Formula & Space group & Theory & Remark & Magnetic moment [μB/formula unit] \\
\hline
monoclinic As2O7Zr & P2_1, no. 4 & DFT (r2SCAN) & - & 0.00 \\
hexagonal BaIr6Si4Ti & P6/mmm, no. 191 & DFT (PBEsol) & doubtful; another spin order may be lower & 0.71 \\